First-principles data

Calculations on ordered Mg0.75Cd1.25C [#215] with HISS yield a volume of the conventional unit cell (12 atoms) of 178.4 Å³.

With PET-OMat-S (machine-learned potential), we obtain for SbB3N4 [Cm] a cell volume (Z = 2) of 162.1 Å³.